## Mo₂PtB₂ in Immm
PBEsol results
cell volume V (10 atoms): 113.0 Å³

## Sc₃AsTe in P2₁/m
r2SCAN results
cell volume V: 226.6 Å³
number of atoms in the cell: 10

## In₄AsP₃ in Amm2
HSE06 results
cell volume V (16 atoms): 421.8 Å³

## Co₂PtAl₃ in P4/mmm
vdW-DF3-opt2 results
cell volume V: 74.93 Å³
number of formula units Z: 1